| crystal | symmetry | theory | calculated band gap [eV] |
|---|---|---|---|
| monoclinic Co₃Si₂Zr | C2/m | r²SCAN | 0.00 |